First-principles data

rev-vdW-DF2 run on Au2GeO3 (P21/m, No. 11) finished: unit cell volume (Z = 2) = 170.7 Å³
r²SCAN run on chalcopyrite-type ZGP finished: unit cell volume (16 atoms) = 318.4 Å³, volume per atom = 19.90 Å³
r2SCAN+rVV10 run on Zr5Bi3 (P63/mcm) finished: unit cell volume = 378.6 Å³, number of atoms in the cell = 16, volume per atom = 23.66 Å³
r²SCAN run on ErNiSi2 (Cmcm, No. 63) finished: unit cell volume = 252.2 Å³, number of atoms in the cell = 16
PET-OMAD-S (machine-learned potential) run on GaAl2Sb3 (P3m1, No. 156) finished: unit cell volume = 173.6 Å³, number of formula units Z = 1, volume per atom = 28.93 Å³
r2SCAN+rVV10 run on CsCuUSe3 (Cmcm, No. 63) finished: unit cell volume (Z = 4) = 694.6 Å³
EAM (force field) run on TiCu (P-6m2, No. 187) (remark: doubtful: it relaxed to a cell whose proportions differ from the given one's by over 8%) finished: unit cell volume (Z = 1) = 30.13 Å³
r2SCAN+rVV10 run on Cs2Zn2S3 (C2/m, No. 12) finished: unit cell volume (Z = 2) = 375.1 Å³
r2SCAN+SOC run on Zr4Ti4CuAg3 (I4mm, No. 107) finished: unit cell volume = 448.5 Å³, number of formula units Z = 2
r2SCAN+rVV10 run on (AsCl3)(AsF3) (Pmn21, No. 31) finished: unit cell volume = 351.8 Å³, number of atoms in the cell = 16
r²SCAN run on NaAgPtCl6 (P312, No. 149) finished: unit cell volume (Z = 1) = 227.9 Å³
PET-OMat-S (machine-learned potential) run on Y2Pd2O5 (P42/m) finished: unit cell volume = 229.3 Å³, number of atoms in the cell = 18
MACE-MPA-0 (machine-learned potential) run on Au2Se (P-3m1, No. 164) finished: unit cell volume (Z = 1) = 61.76 Å³, volume per atom = 20.59 Å³
r²SCAN run on aluminium tantalate (Pbcn, No. 60) finished: unit cell volume = 240.2 Å³, number of atoms in the cell = 24
r2SCAN+rVV10 run on GaSCl (R3m, No. 160) finished: unit cell volume (hexagonal axes, Z = 3) = 209.0 Å³
WC run on PbHgSeTe (P3m1, No. 156) finished: unit cell volume = 147.7 Å³, number of atoms in the cell = 4, volume per atom = 36.92 Å³